First-principles data

r2SCAN+rVV10 run on NaNbTe2 in P-6m2 finished: conventional cell volume = 101.5 Å³, number of formula units Z = 1, volume per atom = 25.37 Å³
r²SCAN run on LiSmSb₂ in I4/mmm finished: volume of the conventional unit cell = 406.4 Å³, number of formula units Z = 4
GGA-PBE run on Ti₃VO₈ in C2/m finished: unit cell volume = 252.4 Å³, number of formula units Z = 2, volume per atom = 10.52 Å³
r2SCAN+D3(BJ)-ATM run on Ga₆AlAsSb₆ in Imm2 finished: unit cell volume = 772.6 Å³, number of atoms in the cell = 28
GGA-PBE run on rutile-type tungsten(IV) oxide finished: unit-cell volume (6 atoms) = 67.43 Å³
r2SCAN+D3(BJ) run on Ca₄MgCdPd₄ in C2/m finished: cell volume V = 441.9 Å³, number of formula units Z = 2
r²SCAN run on NaB₂F₇ in P1 finished: cell volume = 139.0 Å³, number of formula units Z = 1
MACE-MPA-0 (machine-learned potential) run on CdAl4P4S in R3m finished: unit cell volume (hexagonal axes) = 648.6 Å³, number of formula units Z = 3, volume per atom = 21.62 Å³
r2SCAN+rVV10 run on Rb₂PdI₅Br in P42₁2 finished: cell volume V = 665.3 Å³, number of atoms in the cell = 18
r²SCAN run on GaAlP₂ in Cm finished: cell volume = 490.0 Å³, number of formula units Z = 6
r²SCAN run on Lu₇Nb₈WC₁₆ in P1̄ finished: unit cell volume (32 atoms) = 392.0 Å³
r²SCAN run on CaAcMgPI₄ in P3m1 finished: volume of the conventional unit cell = 302.7 Å³, number of atoms in the cell = 8
GGA-PBEsol run on SrAl₂Sb₂ in R3̄m finished: volume of the unit cell (hexagonal axes, 15 atoms) = 443.5 Å³
r²SCAN run on Zr3TiFe4H4 in Fmm2 (remark: doubtful: the cells may be in different spin or electronic states, so their differences needn't come from the stated change) finished: volume of the conventional unit cell (48 atoms) = 541.6 Å³
rev-vdW-DF2 run on 2H delafossite copper(I) gallium oxide finished: unit-cell volume = 91.01 Å³, number of formula units Z = 2
MACE-MPA-0 (machine-learned potential) run on chalcopyrite silver aluminium diselenide in I4̄2d finished: unit cell volume (16 atoms) = 406.4 Å³, volume per atom = 25.40 Å³
HSE03 run on Ag5Ni3 in P2/m finished: volume of the conventional unit cell (Z = 1) = 119.6 Å³, volume per atom = 14.94 Å³
GGA-PBEsol run on PdNiSi2 in P21/m finished: cell volume = 105.9 Å³, number of atoms in the cell = 8
GGA-PBEsol run on Li₂B₃C₃ in P6₃/mcm finished: unit cell volume = 134.4 Å³, number of atoms in the cell = 16
PET-MAD-S 1.6 (machine-learned potential) run on Ca₂Pd₂Al₄SiGe in Amm2 finished: unit-cell volume = 376.6 Å³, number of formula units Z = 2
GGA-PBEsol run on SrCd₂Sb₂ in P3̄m1 finished: unit cell volume (5 atoms) = 148.7 Å³
r²SCAN run on MoTaV₂Ge₂ in P4mm finished: volume of the conventional unit cell (Z = 1) = 89.07 Å³, volume per atom = 14.85 Å³
GGA-PBEsol run on Ga3AsP2O12 in C2 finished: unit cell volume = 477.4 Å³, number of atoms in the cell = 36
GGA-PBEsol run on Mg₈S₃O₂SeTe₂ in Pmm2 finished: volume of the unit cell = 348.0 Å³, number of formula units Z = 1